Calculated properties

Crystal & Space group & Method & Result \\
\hline
BaCr(PO4)2 & C2/m & r2SCAN+U & quadrupole coupling size (Cr) 23.0 MHz; highest NQR line (Cr) 13.0 MHz; field gradient Vzz (P) -2.43 ×10²¹ V/m²; field gradient's asymmetry (P) 0.65 \\
Sr$_2$La$_2$CuMnO$_8$ & Pmmm & r2SCAN+U & quadrupole coupling size (La) 56.6 MHz; highest NQR line (La) 12.1 MHz; field gradient Vzz (Cu) -13.4 ×10²¹ V/m²; field gradient's asymmetry (Cu) 0.25; quadrupole coupling size (Cu) 71.2 MHz; highest NQR line (Cu) 35.9 MHz \\
CaBiTaO$_5$ & Pbca & r2SCAN meta-GGA & quadrupole coupling size (Bi) 569 MHz; highest NQR line (Bi) 93.0 MHz; field gradient Vzz (Ta) -20.3 ×10²¹ V/m²; field gradient's asymmetry (Ta) 0.64; quadrupole coupling size (Ta) 1560 MHz; highest NQR line (Ta) 320 MHz \\
Rb$_3$K$_4$NaBr$_8$ & R$\bar{3}$m & r2SCAN+rVV10 & quadrupole coupling size (Na) 0.229 MHz; highest NQR line (Na) 0.114 MHz \\